Computed values

MgNi2Sb (space group Fm-3m)
functional: MACE-MPA-0 (machine-learned potential)
minimum optical phonon frequency ω_min at the Γ point (imaginary modes negative): 85.62 cm^-1

In2IrZn (space group P63/mmc)
functional: GGA-PBEsol
minimum optical phonon frequency ω_min at the Γ point (imaginary modes negative): 57.28 cm^-1

H6In2Ra (space group R3m)
functional: GGA-PBEsol
minimum optical phonon frequency ω_min at the Γ point (imaginary modes negative): -334.8 cm^-1
relative permittivity ε_r (electronic contribution, averaged over directions): 4.330
static refractive index n(0) averaged over directions: 2.081
Δn (n_e − n_o): -0.090

Al3AsGaN3 (space group Cm), at 2 GPa
functional: SevenNet-0 (machine-learned potential)
minimum optical phonon frequency ω_min at the Γ point (imaginary modes negative): 93.20 cm^-1

As10Cu4Sn (space group R3m)
functional: PET-OMat-S (machine-learned potential)
minimum optical phonon frequency ω_min at the Γ point (imaginary modes negative): 38.92 cm^-1

LiAlSn2O6 (space group R3)
functional: SevenNet-0+D3(BJ) (machine-learned potential)
minimum optical phonon frequency ω_min at the Γ point (imaginary modes negative): 162.9 cm^-1

AlAsO4 (space group Cmmm)
functional: r2SCAN meta-GGA
minimum optical phonon frequency ω_min at the Γ point (imaginary modes negative): 182.7 cm^-1
average lattice thermal conductivity at 300 K: 52.35 W/m·K
isotropic average of the lattice thermal conductivity tensor at 300 K in the absence of isotopic disorder: 52.45 W/m·K

10H-ZnS (space group P63mc), -1.5% biaxial strain in the (11-20) plane
functional: GGA-PBEsol
minimum optical phonon frequency ω_min at the Γ point (imaginary modes negative): 26.57 cm^-1
relative permittivity ε_r (electronic contribution, averaged over directions): 6.085
static refractive index n(0) averaged over directions: 2.467
experimental value: unstrained ZnS (sphalerite, F-43m): electronic permittivity = 5.2; unstrained ZnS (zincblende, F-43m): refractive index = 2.37 (average index)

Cl2F2V (space group P2/c), at 4.5 GPa
functional: rVV10
minimum optical phonon frequency ω_min at the Γ point (imaginary modes negative): 84.63 cm^-1

BiIn4P3 (space group Amm2), on the lattice of In4As3Bi
functional: PET-MAD-S 1.6 (machine-learned potential)
minimum optical phonon frequency ω_min at the Γ point (imaginary modes negative): 37.94 cm^-1

RhSn2 (space group I4/mcm), +3% biaxial strain in the (110) plane, other dimensions held
functional: GGA-PBEsol
minimum optical phonon frequency ω_min at the Γ point (imaginary modes negative): 81.33 cm^-1

ordered Cd0.5Hg0.5Te (space group Pmm2)
functional: Stillinger-Weber (force field)
minimum optical phonon frequency ω_min at the Γ point (imaginary modes negative): 27.87 cm^-1